Simulation summary

| Crystal | Space group | measured | Functional | Result |
|---|---|---|---|---|
| FeRhAl₂ | #139 | - | r²SCAN | energy above hull (E_hull) 30 meV per atom; cohesive energy E_c 5.00 eV/atom; N(E_F) 0.23 per eV per atom; γ_bare 2.12 mJ/(mol K²); ρ 6.81 g/cc |
| Ti2Rh3Ir3 | Pm | - | r²SCAN | energy above hull (E_hull) 37 meV per atom; cohesive energy E_c 6.58 eV/atom; N(E_F) 0.69 per eV per atom; γ_bare 12.96 mJ/(mol K²); ρ 14.38 g/cc; ΔH_f (incl. SOC) -0.694 eV/atom |
| Zr₆Rh₁₆Si₇ | #225 | - | r²SCAN | energy above hull (E_hull) 11 meV per atom; cohesive energy E_c 6.31 eV/atom; N(E_F) 0.50 per eV per atom; γ_bare 34.5 mJ/(mol K²); ρ 9.26 g/cc |
| Y₂RhCuAl₄ | #38 | - | r²SCAN | energy above hull (E_hull) 4 meV per atom; cohesive energy E_c 4.71 eV/atom; N(E_F) 0.40 per eV per atom; γ_bare 7.52 mJ/(mol K²); ρ 5.07 g/cc |
| TiNb2Au | P4mm | - | r²SCAN | energy above hull (E_hull) 67 meV per atom; cohesive energy E_c 5.42 eV/atom; N(E_F) 0.89 per eV per atom; γ_bare 8.40 mJ/(mol K²); ρ 10.24 g/cc; ΔH_f (incl. SOC) -0.201 eV/atom |
| Ba2CuTe2F2 | P-4m2 | - | r2SCAN+rVV10 | energy above hull (E_hull) 33 meV per atom; cohesive energy E_c 4.61 eV/atom; N(E_F) 0.54 per eV per atom; γ_bare 8.89 mJ/(mol K²); ρ 6.01 g/cc; ΔH_f (incl. SOC) -2.424 eV/atom |
| SrSnTe₃ | #62 | - | r2SCAN+rVV10 | energy above hull (E_hull) 38 meV per atom; cohesive energy E_c 3.48 eV/atom; N(E_F) 0.28 per eV per atom; γ_bare 3.30 mJ/(mol K²); ρ 6.06 g/cc; ΔH_f (incl. SOC) -0.893 eV/atom |
| manganese (Mn) | #213 | density = 7.29 g/cm³ (beta, 293 K); Mn (I-43m): cohesive energy = 283.3 kJ/mol, or 2.936 eV per atom (enthalpy of atomisation); Mn (cubic): Sommerfeld coefficient = 14 mJ/(mol K²) | r²SCAN | energy above hull (E_hull) 21 meV per atom; cohesive energy E_c 3.21 eV/atom; N(E_F) 0.32 per eV per atom; γ_bare 0.77 mJ/(mol K²); ρ 6.39 g/cc |
| Mg₃PtSn | #12 | - | r²SCAN | energy above hull (E_hull) 81 meV per atom; cohesive energy E_c 3.28 eV/atom; N(E_F) 0.32 per eV per atom; γ_bare 3.75 mJ/(mol K²); ρ 6.18 g/cc; ΔH_f (incl. SOC) -0.450 eV/atom |
| Sr3Al2SnGe | Imm2 | - | r²SCAN | energy above hull (E_hull) 11 meV per atom; cohesive energy E_c 3.41 eV/atom; N(E_F) 0.28 per eV per atom; γ_bare 4.62 mJ/(mol K²); ρ 4.00 g/cc; ΔH_f (incl. SOC) -0.599 eV/atom |
| ScPd7 | Fm-3m | - | r²SCAN | energy above hull (E_hull) 12 meV per atom; cohesive energy E_c 4.54 eV/atom; N(E_F) 0.89 per eV per atom; γ_bare 16.88 mJ/(mol K²); ρ 10.74 g/cc |
| Au6InAl | C2/m | - | r²SCAN | energy above hull (E_hull) 49 meV per atom; cohesive energy E_c 3.47 eV/atom; N(E_F) 0.32 per eV per atom; γ_bare 6.00 mJ/(mol K²); ρ 15.13 g/cc; ΔH_f (incl. SOC) -0.158 eV/atom |